compound	space group	case	theory	remark	result
C14H13NOS	P21	-	r2SCAN+rVV10	-	effective mass of electrons normal to the (100) plane 2.7 m₀; electron effective mass along [001] 40 m₀
Pd3Si	Pm-3m	-	MACE-MPA-0 (machine-learned potential)	-	longitudinal wave speed c_L in a polycrystal 5.338 km s⁻¹; polycrystalline shear wave velocity 2.708 km s⁻¹; Debye temperature Θ_D from the average sound velocity 370.1 K
KBaTaS4	P21/m	-	r2SCAN+rVV10	-	3p orbital population per K atom (occupied states) 6.0; K 3p-band center vs. VBM (occupied states) -12.67 eV; 5p orbital population per Ba atom (occupied states) 6.0; Ba 5p-band center vs. VBM (occupied states) -11.77 eV; 5d orbital population per Ta atom (occupied states) 3.7; 3p orbital population per S atom (occupied states) 4.8
Sc2C	R-3m	-	DFT (LDA)	-	D(E) averaged from about 0.2 eV below to about 0.2 eV above E_F 0.873 states/eV per atom; average Fermi velocity 1.830 10⁵ m/s
HfCuAu	P4/mmm	-	DFT (r2SCAN)	-	fractional change in magnetic moment per fractional change in volume 0.08; bulk modulus B 157 GPa
Dy(IO3)3	P21/c	-	DFT (r2SCAN)	-	energy offset between the first and second valence bands 0.00 eV
Bi3GaS6	Cmc21	Fe-on-Ga substitution	hybrid DFT (HSE06)	-	trap level E_t − E_v (3+/2+) 0.00 eV; trap depth E_c − E_t (3+/2+) 2.14 eV; trap level E_t − E_v (2+/+) 0.02 eV; trap depth E_c − E_t (2+/+) 2.12 eV; trap level E_t − E_v (+/0) 0.04 eV; trap depth E_c − E_t (+/0) 2.10 eV
talc (Mg3Si4O10(OH)2)	P-1	-	hybrid DFT (HSE06)	-	calculated energy gap 7.30 eV
NbRuSi	P-6m2	+3% isotropic strain within the (10-10) plane	DFT (r2SCAN)	-	minimum optical phonon frequency ω_min at the Γ point (imaginary modes negative) 114.6 cm⁻¹
Sr3Zn2Sn3	Cmcm	-	DFT (r2SCAN)	-	calculated energy gap 0.00 eV
SiS2	Fd-3m	(110) slab	DFT (r2SCAN)	-	surface ionization potential 6.28 eV
ZrCoRhZn	F-43m	-	DFT (r2SCAN)	metallic, and in good metals electrons carry most of the heat	K/G 2.69; longitudinal acoustic velocity 5.11 km s⁻¹; transverse sound velocity 2.55 km s⁻¹; Debye velocity 2.86 km s⁻¹; Debye temp. 347 K; κ_L,min 0.95 W m⁻¹ K⁻¹
Ca2Pd	P-62m	-	DFT (r2SCAN)	-	average imaginary part of the interband relative permittivity (800–2500 nm) 38
Hf6CrTe2	P-62m	-	DFT (r2SCAN)	-	N(E_F) 0.57 per eV per atom
C12H8MoN2O4Zn	P21/m	-	r2SCAN+rVV10	-	E_above_hull 165 meV per atom; cohesive energy E_c 5.41 eV per atom; crystal density 2.36 g/cm^3
YScO3	P63cm	Sc-on-Y antisite defect, on the 4b lattice site, (x, y, z) = (1/3, 2/3, 0.04)	r2SCAN with HSE06 band edges	-	number of unpaired electrons (q = +2) 0.00; number of unpaired electrons (q = +1) 1; number of unpaired electrons (q = 0) 0.00